Q: What does DFT (r2SCAN) give for AuScO2 in R-3m, rhombohedral?
A: The shear modulus (Hill average) is 44.34 GPa, the Young's modulus (Hill average) is 121.1 GPa, the highest zone-centre vibration of the computed cell is 667.3 cm⁻¹, the Poisson's ratio (Hill average) is 0.365, the longitudinal speed of sound in a polycrystal is 5.037 km/s and the transverse speed of sound in a polycrystal is 2.320 km/s.

Q: What does r2SCAN+rVV10 give for C16H10Fe4O12S4 in P-1?
A: The mean electron effective mass is 22.00 electron masses.

Task: estimate the DFT (PBEsol) result for the (010) surface of Y6BSe3S2 in C2/m (11.7 Å film).
Answer: surface energy 1.00 J/m²

Q: What does r2SCAN + SOC give for holes in HoSF in P4/nmm, tetragonal?
A: The highest power factor over relaxation time (300 K) is 7.3 ×10¹⁰ W/(m K² s), the highest power factor over relaxation time (600 K) is 24 ×10¹⁰ W/(m K² s) and the highest power factor over relaxation time (900 K) is 47 ×10¹⁰ W/(m K² s).